compound  space group  theory  result
Cd3MgS2Se2  R3m, #160  r2SCAN  cell volume V (hexagonal axes) 504.6 Å³; number of atoms in the cell 24; volume per atom 21.02 Å³
K2Mo3O10  C2/c  r2SCAN  cell volume V 976.8 Å³; number of atoms in the cell 60